At the r²SCAN level, ZrNi2Ga on Ge(001) shows an interface energy of 0.23 J/m².
According to r²SCAN+rVV10, orthorhombic SrLaCuSe3 (space group Pnma) has a field gradient Vzz (Sr) of -2.46 ×10²¹ V/m², a field gradient's asymmetry (Sr) of 0.40, a quadrupole coupling size (Sr) of 18.1 MHz, a highest NQR line (Sr) of 2.98 MHz, a field gradient Vzz (La) of 6.37 ×10²¹ V/m² and a field gradient's asymmetry (La) of 0.25.
At the r²SCAN+rVV10 level, monoclinic Ca2SnBi6 (space group C2/m) shows a colour CIELAB (L*) of 84, a colour CIELAB (a*) of 0.00, a colour CIELAB (b*) of 0.00 and a colour CIELAB (C*) of 0.00.
According to r²SCAN, orthorhombic Y4Pd3Cu (space group Pmm2) has an electrons per atom (filled shells, Y 4d) of 2.0, a band centre from the Fermi level (filled shells, Y 4d) of -2.12 eV, an electrons per atom (filled shells, Pd 4d) of 9.3, a band centre from the Fermi level (filled shells, Pd 4d) of -3.47 eV, an electrons per atom (filled shells, Cu 3d) of 9.7 and a band centre from the Fermi level (filled shells, Cu 3d) of -3.22 eV.